Simulation summary

NaCuTe (P6₃/mmc, #194) | DFT-r2SCAN | volumetric mass density 4.96 g/cm3 | energy above the convex hull of competing phases 18 meV/atom | crystal binding energy relative to isolated atoms 3.01 eV/atom
non-crystalline Ta-Ba-O (cation ratio Ta:Ba = 88:12) | r2SCAN+rVV10 (remark: a learned potential made the glass) | gravimetric density 7.391 g/cm3 | Young's modulus 80.712 GPa | mean number of nearest neighbours around a cation 5.972 | mean bond distance 2.102 Å | formation energy -3.072 eV/atom
MgNbH4 (P4/mmm) | DFT-r2SCAN | volumetric mass density 4.16 g/cm3 | energy above the convex hull of competing phases 65 meV/atom | crystal binding energy relative to isolated atoms 3.15 eV/atom | Fermi-level density of states 0.11 per eV per atom
AlNbIrTe5 (P21/m) | r2SCAN+rVV10 | volumetric mass density 7.08 g/cm3 | energy above the convex hull of competing phases 101 meV/atom | crystal binding energy relative to isolated atoms 4.24 eV/atom | Fermi-level density of states 0.36 per eV per atom
Si2OS3 (P-31m) | DFT-r2SCAN | volumetric mass density 2.11 g/cm3 | energy above the convex hull of competing phases 47 meV/atom | crystal binding energy relative to isolated atoms 4.79 eV/atom
Sr₄Ca₂P₃At₃ (C2/m, #12) | DFT-r2SCAN | volumetric mass density 4.636 g/cm3 | average distance from each atom to its closest neighbor 3.093 Å | lattice parameter a 7.769 Å | unit-cell parameter b 13.46 Å | cell parameter along the c axis 8.332 Å | β (conventional cell) 108.4 degrees
Na₄CrO₄ (P1̄, #2) | DFT-r2SCAN | volumetric mass density 2.85 g/cm3 | energy above the convex hull of competing phases -52 meV/atom | crystal binding energy relative to isolated atoms 4.04 eV/atom
Cu₂CdGeSe₃S (Cm, #8) | r2SCAN+rVV10 | volumetric mass density 5.51 g/cm3 | energy above the convex hull of competing phases 8 meV/atom | crystal binding energy relative to isolated atoms 3.53 eV/atom
ordered ZnTe₀.₈S₀.₂ (Imm2, #44) | DFT-r2SCAN | volumetric mass density 5.43 g/cm3 | energy above the convex hull of competing phases 31 meV/atom | crystal binding energy relative to isolated atoms 2.56 eV/atom
MgAlVO₄ (Imma, #74) | r2SCAN+U | volumetric mass density 3.90 g/cm3 | energy above the convex hull of competing phases 18 meV/atom
non-crystalline (Zr₀.₅₈Si₀.₂₃Ti₀.₁₉)O₂ | r2SCAN+rVV10 (remark: a learned potential made the glass) | specific mass 4.44 g/cm3
SrMn₂AsN₂ (P1̄, #2) | DFT-r2SCAN | volumetric mass density 4.39 g/cm3
ordered In₀.₅Ga₂.₅N₂ (R3̄m, #166) | DFT-r2SCAN | volumetric mass density 6.19 g/cm3 | energy above the convex hull of competing phases 249 meV/atom | crystal binding energy relative to isolated atoms 3.85 eV/atom | Fermi-level density of states 0.48 per eV per atom
ZrTiCl₄Br₄ (P2, #3), SL with (m, n) = (1, 1) | HSE06+D3 | volumetric mass density 3.259 g/cm3 | average distance from each atom to its closest neighbor 2.408 Å | lattice parameter a 6.130 Å | cell parameter along the c axis 6.413 Å | β (conventional cell) 104.0 degrees | Zr–neighbour distance averaged over the 6 closest atoms 2.538 Å
ordered BaI₁.₅Br₀.₅ (P4̄m2, #115) | r2SCAN+D3(BJ) | volumetric mass density 4.540 g/cm3 | average distance from each atom to its closest neighbor 3.509 Å | lattice parameter a 5.750 Å | cell parameter along the c axis 8.135 Å | I–neighbour distance averaged over the 4 closest atoms 3.535 Å | Br–neighbour distance averaged over the 4 closest atoms 3.483 Å
CdHgRu₄P₂ (Amm2, #38), SL with (m, n) = (1, 1) | DFT-r2SCAN | volumetric mass density 10.48 g/cm3 | average distance from each atom to its closest neighbor 2.440 Å | lattice parameter a 6.017 Å | unit-cell parameter b 3.082 Å | cell parameter along the c axis 13.32 Å | Hg–neighbour distance averaged over the 13 closest atoms 3.012 Å
Lu3O4 (C2/m) | r2SCAN+rVV10 | volumetric mass density 10.14 g/cm3 | energy above the convex hull of competing phases 59 meV/atom | crystal binding energy relative to isolated atoms 7.27 eV/atom
Zn₂AsSe (P4̄m2, #115) | DFT-r2SCAN | volumetric mass density 5.32 g/cm3 | energy above the convex hull of competing phases 135 meV/atom | crystal binding energy relative to isolated atoms 2.49 eV/atom | Fermi-level density of states 0.25 per eV per atom
CaMn₂F₆ (P4₂/mnm, #136) | r2SCAN+U | volumetric mass density 3.47 g/cm3 | energy above the convex hull of competing phases 32 meV/atom
Hf₂TiCo₂Si₃ (Cmcm, #63) | DFT-r2SCAN | volumetric mass density 8.65 g/cm3 | energy above the convex hull of competing phases 23 meV/atom | crystal binding energy relative to isolated atoms 5.90 eV/atom | Fermi-level density of states 0.57 per eV per atom
La₄MgMn₃O₁₂ (P1̄, #2) | r2SCAN+U | volumetric mass density 6.52 g/cm3
Mn4Ni8Ga3Ge (R-3m) | DFT-r2SCAN | volumetric mass density 8.39 g/cm3 | energy above the convex hull of competing phases 13 meV/atom | crystal binding energy relative to isolated atoms 4.27 eV/atom | Fermi-level density of states 0.64 per eV per atom
Fe₆CoPd₂Ni₃ (P4mm, #99) | DFT-PBEsol | volumetric mass density 9.306 g/cm3 | average distance from each atom to its closest neighbor 2.494 Å | lattice parameter a 2.577 Å | cell parameter along the c axis 21.04 Å | avg. NN distance at the Pd site (12 neighbors) 2.624 Å
NdLuTi₂O₇ (Ima2, #46) | r2SCAN+U | volumetric mass density 6.59 g/cm3
YCl (R3̄m, #166) | r2SCAN+rVV10 | volumetric mass density 3.73 g/cm3
GaSi2As (R3m) | DFT-r2SCAN | volumetric mass density 3.90 g/cm3 | energy above the convex hull of competing phases 31 meV/atom
NiOsIr (Imm2, #44) | DFT-r2SCAN | volumetric mass density 18.86 g/cm3 | energy above the convex hull of competing phases 26 meV/atom | crystal binding energy relative to isolated atoms 6.62 eV/atom | Fermi-level density of states 0.72 per eV per atom
A15 V₃Ir (Pm3̄n, #223), biaxial ε∥ = +2.4%, (110) plane | DFT-r2SCAN | volumetric mass density 10.31 g/cm3 | average distance from each atom to its closest neighbor 2.456 Å | shortest V nearest-neighbour distance 2.380 Å | distance from V to its farthest first-shell neighbor 2.989 Å | out-of-plane strain normal to (110) -1.839 %
amorphous Al73Si27 oxynitride with 26% N | r2SCAN+rVV10 (remark: a learned potential made the glass) | gravimetric density 3.039 g/cm3 | Young's modulus 171.431 GPa | mean number of nearest neighbours around a cation 4.302 | mean bond distance 1.792 Å | formation energy -2.606 eV/atom
PdIn₈Sn₂ (C2/m, #12) | DFT-r2SCAN | volumetric mass density 7.34 g/cm3
Al(NO₃)₂F (Pmn2₁, #31) | r2SCAN+rVV10 | volumetric mass density 2.31 g/cm3 | energy above the convex hull of competing phases -1 meV/atom | crystal binding energy relative to isolated atoms 4.36 eV/atom
Cu₂TaNbO₆ (C2, #5) | r2SCAN+U | volumetric mass density 5.43 g/cm3 | energy above the convex hull of competing phases 77 meV/atom